Calculated properties

Ni₅Ba₆O₁₅ (R32) by r2SCAN+U -> elastic modulus c11 173 GPa, elastic modulus c12 76.4 GPa, elastic modulus c13 58.0 GPa, elastic modulus c33 263 GPa, elastic modulus c44 40.5 GPa, elastic modulus c14 -1.0 GPa
AuPd₄Mn (C2/m) by DFT (r2SCAN) -> elastic modulus c11 252 GPa, elastic modulus c12 134 GPa, elastic modulus c13 110 GPa, elastic modulus c22 252 GPa, elastic modulus c23 110 GPa, elastic modulus c33 270 GPa
ZrSnO4 (I41/a) by DFT (r2SCAN) (remark: elastically unstable) -> elastic modulus c16 55.5 GPa
Sr₆ScAlB₆O₁₈ (R3̄) by DFT (r2SCAN) -> elastic modulus c11 159 GPa, elastic modulus c12 53.6 GPa, elastic modulus c13 63.1 GPa, elastic modulus c33 232 GPa, elastic modulus c44 53.2 GPa, elastic modulus c14 1.2 GPa
Al₈Pt₆Mg (R3̄) by DFT (r2SCAN) -> elastic modulus c15 -7.6 GPa
LaY3 (Cmmm) by DFT (r2SCAN) -> elastic modulus c44 36.3 GPa, elastic modulus c55 11.5 GPa, elastic modulus c66 33.2 GPa
InZn₄Ba₅ (P4/mmm) by DFT (r2SCAN) -> elastic modulus c11 39.1 GPa, elastic modulus c12 14.4 GPa, elastic modulus c13 15.7 GPa, elastic modulus c33 39.9 GPa, elastic modulus c44 18.9 GPa, elastic modulus c66 19.1 GPa
EuMnO3 (Pnma) by r2SCAN+U -> elastic modulus c44 96.8 GPa, elastic modulus c55 65.4 GPa, elastic modulus c66 106 GPa
SnIn₂Pd₄Ca (R3̄m) by DFT (r2SCAN) -> elastic modulus c11 154 GPa, elastic modulus c12 81.9 GPa, elastic modulus c13 79.7 GPa, elastic modulus c33 136 GPa, elastic modulus c44 19.2 GPa, elastic modulus c14 -5.7 GPa
AlCuHf (P6̄2m) by DFT (r2SCAN) -> elastic modulus c11 244 GPa, elastic modulus c12 81.0 GPa, elastic modulus c13 102 GPa, elastic modulus c33 216 GPa, elastic modulus c44 117 GPa
perovskite ScCeO₃ by r2SCAN+U -> elastic modulus c44 87.3 GPa, elastic modulus c55 85.2 GPa, elastic modulus c66 99.5 GPa
C₁₄H₂₀O₄ (P1̄) by r2SCAN+rVV10 -> elastic modulus c11 33.6 GPa, elastic modulus c12 10.3 GPa, elastic modulus c13 5.3 GPa, elastic modulus c22 28.4 GPa, elastic modulus c23 6.9 GPa, elastic modulus c33 48.3 GPa